Simulation summary

Ni2Mg2Ca3As4 (P-3m1)
functional: DFT-r2SCAN
dNN(Ni–As): 2.39 Å
dNN(Mg–As): 2.55 Å
dNN(Ca–As): 3.01 Å
dNN(Ca–Ni): 3.13 Å